DFT results

We ran r²SCAN on FeCo4 (I4/m) and found that its shear modulus is 110 GPa and its Young's modulus is 279 GPa.

When C6H10Cl2N2O (P-1) is calculated with r²SCAN+rVV10, the shear modulus is 7.2 GPa, the Young's modulus is 19.1 GPa, the Poisson ratio is 0.33, the density is 1.61 g/cm³, the hydrostatic bulk modulus is 16.5 GPa and the universal anisotropy index is 3.0.

When Rh5PtZn6 (Cmmm) is calculated with r²SCAN, the shear modulus is 83.5 GPa, the Young's modulus is 219 GPa, the Poisson ratio is 0.31, the density is 11.4 g/cm³, the hydrostatic bulk modulus is 197 GPa and the universal anisotropy index is 0.66.

We ran r²SCAN on Ag2AuSiS4 (I-42m) and found that its shear modulus is 16.8 GPa, its Young's modulus is 46.7 GPa, its Poisson ratio is 0.39, its density is 5.49 g/cm³, its hydrostatic bulk modulus is 69.0 GPa and its universal anisotropy index is 0.83.

We ran r²SCAN+rVV10 on AsPO4 (Pnma) and found that its shear modulus is 27.0 GPa, its Young's modulus is 67.4 GPa, its Poisson ratio is 0.25, its density is 3.79 g/cm³, its hydrostatic bulk modulus is 32.9 GPa and its universal anisotropy index is 2.3.

We ran r²SCAN on Mn2GaC MAX phase (P63/mmc) and found that its shear modulus is 97.0 GPa, its Young's modulus is 243 GPa, its Poisson ratio is 0.25, its density is 7.05 g/cm³, its hydrostatic bulk modulus is 164 GPa and its universal anisotropy index is 0.06. In experiments on it, the density is 6.96 g/cm³ (theoretical density from lattice parameters).

When erbium dichloride (ErCl2) (R3m) is calculated with r²SCAN+D4, the shear modulus is 15 GPa and the Young's modulus is 37 GPa.

When Mg6Ga5Bi (Cmmm) is calculated with r²SCAN, the shear modulus is 15.1 GPa, the Young's modulus is 41.2 GPa, the Poisson ratio is 0.36, the density is 4.88 g/cm³, the hydrostatic bulk modulus is 50.5 GPa and the universal anisotropy index is 1.1.

We ran r²SCAN on TiVCP (P-6m2) and found that its shear modulus is 153 GPa, its Young's modulus is 372 GPa, its Poisson ratio is 0.21, its density is 5.01 g/cm³, its hydrostatic bulk modulus is 216 GPa and its universal anisotropy index is 0.33.

We ran r²SCAN on Mg2Ir6B (Fm-3m) and found that its shear modulus is 109 GPa, its Young's modulus is 286 GPa, its Poisson ratio is 0.31, its density is 16 g/cm³, its hydrostatic bulk modulus is 253 GPa and its universal anisotropy index is 0.03.

We ran r²SCAN on CaMgSn (P-62m) and found that its shear modulus is 37.4 GPa, its Young's modulus is 87.7 GPa, its Poisson ratio is 0.17, its density is 3.79 g/cm³, its hydrostatic bulk modulus is 44.7 GPa and its universal anisotropy index is 0.02.

When TiTa3B4 (Pmm2) is calculated with r²SCAN, the shear modulus is 222 GPa, the Young's modulus is 527 GPa, the Poisson ratio is 0.19, the density is 11.9 g/cm³, the hydrostatic bulk modulus is 280 GPa and the universal anisotropy index is 0.09.